First-principles data

Formula, Symmetry, Functional, Result, experimental value
Tl4La3NpS8, "R-3m, No. 166", r2SCAN+rVV10, energy above hull 13 meV/atom; cohesive energy 4.90 eV/atom; density 6.31 g/cm³; formation energy with spin-orbit coupling -1.623 eV/atom, -
Be2CoF6, "C2/c, No. 15", r2SCAN+U, energy above hull 26 meV/atom; density 3.14 g/cm³, -
Sr2MnAs2, "Cmc21, No. 36", r2SCAN+rVV10, energy above hull 30 meV/atom; cohesive energy 3.85 eV/atom; density 4.59 g/cm³, -
Fr3Mg2F7, I4/mmm, r²SCAN, energy above hull 48 meV/atom; density 6.60 g/cm³; formation energy with spin-orbit coupling -3.315 eV/atom, -
olivine-type CaCoGeO4, -, r2SCAN+U, energy above hull 0.0 meV/atom; density 4.33 g/cm³, -
Mg2Mn(PO4)2, "P21/c, No. 14", r2SCAN+U, energy above hull 4 meV/atom; density 2.96 g/cm³, -
vanadium(IV) oxyfluoride, "P1, No. 1", r2SCAN+U, energy above hull 21 meV/atom; density 3.49 g/cm³, "VOF2 (phase not stated): density 3.396 g/cm³ (293 K, pycnometry)"
Se2S, C2, r2SCAN+rVV10, energy above hull 35 meV/atom; cohesive energy 2.79 eV/atom; density 4.04 g/cm³, -
Rb2TaCl6, "I4/mmm, No. 139", r2SCAN+rVV10, energy above hull 0.0 meV/atom; cohesive energy 3.98 eV/atom; density 3.80 g/cm³; formation energy with spin-orbit coupling -1.996 eV/atom, "Rb2TaCl6 (phase not stated): formation enthalpy -1669 kJ/mol (single crystal, 298 K)"
RbTl3Br8, "C2/m, No. 12", r2SCAN+rVV10, energy above hull 36 meV/atom; cohesive energy 2.51 eV/atom; density 4.86 g/cm³; formation energy with spin-orbit coupling -0.842 eV/atom, -
NaBaBi, "P-62m, No. 189", r2SCAN+rVV10, energy above hull 0.0 meV/atom; cohesive energy 2.94 eV/atom; density 5.61 g/cm³; formation energy with spin-orbit coupling -0.956 eV/atom, -
C11H15Cl2N2O3Re, P21, r2SCAN+rVV10, energy above hull 195 meV/atom; cohesive energy 4.72 eV/atom; density 2.27 g/cm³; formation energy with spin-orbit coupling -0.350 eV/atom, -
AcZnPuO6, "P312, No. 149", r²SCAN, energy above hull 49 meV/atom; cohesive energy 5.41 eV/atom; density 7.73 g/cm³; formation energy with spin-orbit coupling -2.670 eV/atom, -
calcium hafnium oxide, "Cmcm, No. 63", r²SCAN, energy above hull 32 meV/atom; cohesive energy 7.02 eV/atom; density 6.88 g/cm³; formation energy with spin-orbit coupling -3.620 eV/atom, CaHfO3 (Pnma): formation enthalpy -425.1 kcal/mol (298 K)
Sr5Te4S, "I4/mmm, No. 139", r2SCAN+rVV10, energy above hull 44 meV/atom; cohesive energy 4.37 eV/atom; density 4.63 g/cm³; formation energy with spin-orbit coupling -2.079 eV/atom, -
RbCuICl6, C2, r2SCAN+rVV10, energy above hull 91 meV/atom; cohesive energy 2.48 eV/atom; density 2.96 g/cm³; formation energy with spin-orbit coupling -0.891 eV/atom, -